DFT results

Q: What does r2SCAN+U give for triclinic Mn₈O₁₀Cl₃ (P1)?
A: The total magnetic moment per formula unit is 0.00 μB.

Task: estimate the r2SCANh result for orthorhombic intermetallic Re₄Os₂Ir (Cmcm).
Answer: total magnetic moment per formula unit 0.00 μB

Task: estimate the DFT-PBE result for cubic PbNdZnTaO₆ (F4̄3m) (remark: another spin order may be lower).
Answer: total magnetic moment per formula unit 3.00 μB

Task: estimate the r2SCAN+rVV10 result for monoclinic Bi₂CdS₄ (bismuth cadmium sulfide) (C2/m).
Answer: total magnetic moment per formula unit 0.00 μB

Q: What does r2SCAN+D3(BJ) give for trigonal intermetallic HfTi₂Au₉ (P3̄m1) (remark: another spin order may be lower)?
A: The total magnetic moment per formula unit is 4.20 μB.

Task: estimate the DFT-PBEsol result for cubic intermetallic Co₂AgSn (Fm3̄m) (remark: not the ground state).
Answer: total magnetic moment per formula unit 2.05 μB

Task: estimate the r2SCAN+rVV10 result for tetragonal SrBe₂P₂ (strontium beryllium phosphide) (I4/mmm).
Answer: total magnetic moment per formula unit 0.00 μB

Task: estimate the DFT-r2SCAN result for tetragonal intermetallic Mn₂RuAl₂Ga (I4mm) (remark: another spin order may be lower).
Answer: total magnetic moment per formula unit 6.30 μB

Q: What does DFT-r2SCAN give for monoclinic intermetallic La₂ScGa₂ (C2/m)?
A: The total magnetic moment per formula unit is 0.39 μB.

Q: What does DFT-r2SCAN give for tetragonal Sr₃Cu₂O₇ (strontium copper oxide) (I4/mmm)?
A: The total magnetic moment per formula unit is 0.26 μB.

Q: What does DFT-r2SCAN give for orthorhombic intermetallic Ba₃MgSn₃ (Cmcm) (remark: the magnetic order is undecided)?
A: The total magnetic moment per formula unit is 0.45 μB.

Task: estimate the HSE12 result for trigonal intermetallic Pt₂PdFe₃ (P3m1) (remark: another spin order may be lower).
Answer: total magnetic moment per formula unit 11.02 μB